crystal & symmetry & case & theory & result \\
\hline
VZr & Pm-3m & - & PBEsol & calculated band-gap energy 0.00 eV \\
ordered Ga0.25Al0.75As & P3m1 & - & PBEsol & lowest zone-center optical phonon frequency (negative if imaginary) 52.92 cm-1; Tr(κ_L)/3 at 300 K 36.50 W/m-K; κ_ph(300 K) perpendicular to the c axis 40.14 W/m-K; κ_L along the c axis at 300 K 29.22 W/m-K; isotopically pure lattice thermal conductivity κ_pure at 300 K, averaged over x, y and z 36.77 W/m-K \\
LuCsS2 & P6_3/mmc & - & r2SCAN+rVV10 & heat of formation -2.12 eV atom⁻¹ \\
CrTeCl & I4_1md & - & r2SCAN+rVV10 & largest principal effective mass of holes 1.44 mₑ; energy separation to the next band at the valence band maximum 0.00 eV; smallest vertical gap to the next band up among states near the conduction band edge 0.00 eV; minimum splitting between the top two valence bands near the VBM 0.00 eV \\
Pb2O3 & R-3 & - & G₀W₀@r2SCAN (with r2SCAN's spin-orbit coupling added) & calculated E_g^dir (G0W0+SOC) 3.10 eV; calculated minimum direct gap minus fundamental gap from G0W0 with spin-orbit coupling 0.34 eV \\
2H-SnS2 & P-3m1 & 2D slab, 2 layers & PBE+D3(BJ) & cleavage energy 0.33 J/m^2 \\
PbRhSc2 & Fm-3m & - & PBEsol & cell volume per atom 19.6 Å3/atom \\
Na5Ge4Cl & P-42m & - & PBE & crystallographic density D_x 2.59 g cm⁻³; E_hull (compound itself excluded from the hull) 143 meV/atom; E_coh per atom 2.53 eV atom⁻¹; N(E_F) 0.08 per eV per atom \\